[r2SCAN+rVV10 with HSE06 band edges] orthorhombic Ca2SnO4 (010)/cubic CaO (100) junction: VBO (Ca2SnO4 − CaO) = -0.147 eV, CBO (Ca2SnO4 − CaO) = -0.984 eV